Simulation summary

Task: estimate the r2SCAN meta-GGA result for Ba2CaAu3Sn4 [P-4m2].
Answer: unit cell volume 281.9 Å³ and number of atoms in the cell 10